Calculations on ScW (space group P4/nmm) with PBEsol yield a softest optical mode frequency at q = 0 (negative if unstable) of 112.6 cm^-1, an e-ph resistivity at 300 K (I ∥ ab) of 15.48 μΩ cm, a phonon contribution to the c-axis resistivity at 300 K of 37.35 μΩ cm, a λep of 0.234 and an electronic mean free path at T = 300 K of 8.455 nm.
Calculations on WB2 on Ge(001) with r2SCAN yield a specific interfacial energy of 1.79 J m⁻².
With r2SCAN, we obtain for Na3Ca2SbS6 (space group C2/m) a convex hull distance ΔE_hull of 20 meV/atom, an atomization energy per atom of 3.73 eV atom⁻¹, a density of 2.85 g/cm³ and a formation energy per atom including spin-orbit coupling of -1.425 eV atom⁻¹.
Calculations on F incorporated on the O sublattice in ordered Sn0.25Ge0.75O2 (space group Immm) (lattice site 4j, frac. coords. 0.5 0 0.31, grown under conditions where the defect forms most readily) with r2SCAN with HSE06 band edges (remark: further charges may be stable) yield a formation energy (EF = Eg/2) of -0.68 eV.
Calculations on Sr11Ge4N6 (space group P4/nbm) with r2SCAN yield a dNN(Ge–N) of 1.84 Å, a dNN(Sr–N) of 2.43 Å and a dNN(Sr–Ge) of 3.20 Å.
With r2SCAN+rVV10, we obtain for ZnGa2O4(110) [Fd-3m] deposited on Mg3P2(110) [Ia-3] a work of interfacial separation of 2.08 J m⁻², a smallest cross-interface atomic separation of 1.95 Å and an interfacial dipole energy of 1.39 eV.
Calculations on FeTiTe (space group F-43m) with r2SCAN yield a ΔEf of -0.41 eV atom⁻¹.
Calculations on the ZnSe(110) [F-43m]/ZnS(110) [F-43m] heterojunction with r2SCAN+rVV10 with HSE06 band edges yield a valence-band offset (ZnSe minus ZnS) of 0.70 eV.
Calculations on SrAl2(P2O7)2 (space group P-1) (for T = 300 K) with r2SCAN yield a median mean free path of heat carriers of 7.0 nm, a median vg of heat-carrying phonons of 2.8 km/s and a median relaxation time τ of the heat carriers of 2.8 ps.
With r2SCAN, we obtain for MgHf4InC2 (space group P-6m2) a Fermi-level DOS including spin-orbit effects of 0.41 per eV per atom.
Calculations on Mg2ZnO3 (space group P-6m2) (+2% biaxial strain in the (0001) plane) with GW (G₀W₀@r2SCAN) yield a computed band gap of 3.88 eV.
With r2SCAN, we obtain for La3Ir2B2N3 (space group I4/mmm) an imaginary dielectric function ε2 (interband only) at 0.5 eV of 4.4, an imaginary dielectric function ε2 (interband only) at 0.75 eV of 3.9, an imaginary dielectric function ε2 (interband only) at 1 eV of 7.6, an imaginary dielectric function ε2 (interband only) at 1.25 eV of 7.3, an imaginary dielectric function ε2 (interband only) at 1.5 eV of 6.5 and an imaginary dielectric function ε2 (interband only) at 2 eV of 9.3.
Calculations on NiCu2Au2 (space group C2/m) with r2SCAN yield a mean atomic volume of 13.7 A^3/atom.
With r2SCAN+rVV10, we obtain for amorphous Al0.56Zr0.39Ti0.05O1.72 (remark: a learned potential made the glass; this method failed its lab check; its conductivities tend to be low) a thermal conductivity at 300 K from Allen-Feldman theory of 1.13 W m-1 K-1 and a thermal diffusivity (300 K) of 0.455 mm²/s.
Calculations on MgZnTeSe (space group R3m) (temperature: 300, mass of: Mg, mass: 65.4) with Boltzmann equation in r2SCAN, with Mg's mass set to 65.4 yield a relative coherence contribution to the lattice thermal conductivity at 300 K (BTE, r2SCAN, one element's mass changed) of 0.62 %, a four-phonon scattering fraction for heat-carrying modes at 300 K from the Boltzmann transport equation with r2SCAN and an altered atomic mass for one element of 14.1 %, a κ-weighted median phonon MFP at 300 K with mass substitution on one element (Boltzmann transport, r2SCAN meta-GGA) of 82.3 nm, an a-axis lattice thermal conductivity κ_lat at 300 K with mass substitution on one element (r2SCAN, phonon BTE) of 13.05 W m-1 K-1, a b-axis lattice thermal conductivity at 300 K (BTE, r2SCAN) with the atomic mass of one element changed of 13.05 W m-1 K-1 and a phonon thermal conductivity in the c direction at 300 K from the BTE with r2SCAN force constants and one element assigned a different mass of 9.63 W m-1 K-1.
With r2SCAN, we obtain for SrPt2Al2 (space group P4/nmm) an unscreened Drude ħω_p of 4.93 eV, a smallest principal value of unscreened ħω_p of 3.54 eV, a lowest bulk plasmon energy of 12.06 eV, a localised surface plasmon Q factor (−ε1/ε2) for 633 nm light of 0.84, a solar absorptance of an opaque sample of 31 % and a luminous transmittance of a 10 nm thick film of 34 %.